Crystal; Symmetry; System; Functional; Theoretical direct gap Eg,dir [eV]; experiment
ordered Na0.5Li1.5SrTe2; Cm; -; HSE06; 3.395; -
AlGaSe3; R3c; at the lattice parameters of GaAlS3; revM06; 3.759; -
C20H14S2; P21/c; under 1 GPa pressure; LDA; 1.075; -
α′-gallium(III) sulfide; Cc; -; HSEsol; 2.880; band gap 3.2 eV
InS3Sb; C2/m; (100) biaxial strain, ε = +0.5%; DD-RSH-CAM; 1.972; -
B2CaGeO6; R-3; -; SCAN; 5.598; -
GeInTe3; R-3; -; HSE06+D3; 1.303; -
Ga2InN6Sc3; Amm2; (001) biaxial strain, ε = +2%; HSE06; 1.302; -